DFT results

When FeAs<sub>2</sub>(101) [Pnnm] grown on Ge(110) [Fd-3m] is calculated with r2SCAN+rVV10, the ideal work of separation (W<sub>sep</sub>) is 2.00 J/m², the minimum interfacial distance is 2.41 angstrom and the interfacial dipole energy is 0.07 eV. We ran PET-OMat-S (machine-learned potential) on rhombohedral tantalum nickel silicide (TaNiSi<sub>4</sub>) (R-3m, rhombohedral) and found that its lowest zone-center optical phonon frequency (negative if imaginary) is 117.0 cm^-1. We ran HSE06+D3 on TiBr2Cl (Amm2) (-1% biaxial strain in the (100) plane) and found that its lattice parameter a is 5.884 angstrom, its b is 11.33 angstrom, its length of lattice vector c is 6.688 angstrom, its theoretical density is 3.623 g cm⁻³, its average distance from each atom to its closest neighbor is 2.464 angstrom and its minimum first-shell coordination distance d<sub>min</sub> of Br is 2.502 angstrom. We ran DFT (r2SCAN) on a single gallium impurity atom in monoclinic cobalt gallium boride (Co<sub>15</sub>GaB<sub>16</sub>) (Cm, monoclinic) and found that its dopant heat of solution ΔH<sub>sol</sub> is 2.01 eV, its dopant solution energy at the solubility limit is 2.07 eV and its volume change per dopant atom is 4.8 Å3. We ran DFT (r2SCAN) on cubic calcium lead sulfide (CaPb<sub>3</sub>S<sub>4</sub>) (Pm-3m, cubic) and found that its mean atomic volume is 25.9 Å³ per atom. We ran DFT (PBEsol) on orthorhombic cesium potassium bromide (CsK<sub>2</sub>Br<sub>3</sub>) (Immm, orthorhombic) (at 6 GPa) (remark: without LO-TO splitting) and found that its highest-frequency Γ mode without LO–TO splitting is 186 cm^-1. When LiP7 (I41/acd) is calculated with DFT (r2SCAN), the effective mass of electrons in the (001) plane is 3.7 m0 and the c-axis electron effective mass is 0.81 m0. We ran r2SCAN+U on monoclinic Np<sub>2</sub>O<sub>4</sub>F (C2/m, monoclinic) and found that its minimum Np–O interatomic distance is 2.21 angstrom and its minimum Np–F interatomic distance is 2.27 angstrom. When K3Cu3P2 (R-3m) is calculated with DFT (r2SCAN), the potassium phonon band centre is 112 cm^-1, the copper phonon band centre is 126 cm^-1 and the phosphorus phonon band centre is 259 cm^-1. We ran DFT (r2SCAN) on the (112) surface of Mg2ZnMoN4 (I-42m) (ending in 3 N over Mg2ZnMo, from the bulk band edges) and found that its surface EA is 4.41 eV. We ran DFT (r2SCAN) on tetragonal rubidium thallium fluoride (RbTl<sub>4</sub>F<sub>5</sub>) (I4/m, tetragonal) and found that its electron density-of-states effective mass is 1.9 m0, its effective DOS N<sub>c</sub> (T = 300 K) is 6.7e+19 per cm³, its spacing of the two lowest CBs is 0.56 eV, its m<sub>h</sub> is 0.95 m0, its density-of-states mass m<sub>d</sub>* for holes is 2.9 m0 and its N<sub>v</sub> at 300 K is 1.2e+20 per cm³. When trigonal bismuth protactinium molybdenum oxide (BiPaMoO<sub>6</sub>) (P-31c, trigonal) is calculated with DFT (r2SCAN), the minimum Mo–O interatomic distance is 2.03 angstrom, the minimum Pa–O interatomic distance is 2.19 angstrom and the minimum Bi–O interatomic distance is 2.39 angstrom.